DFT results

compound & space group & theory & calculated band gap [eV] \\
\hline
CeCuAl & P-62m, hexagonal & PBE & 0.00 \\
Mg2TiSiO6 & R3, rhombohedral & HSEsol & 5.20 \\